Simulation summary

We ran r²SCAN with HSE06 band edges on interstitial Pt in cubic Y2O3 (space group Ia-3) (remark: further charges may be stable) and found that its emission width at 300 K (hole capture at charge +1) is 0.69 eV.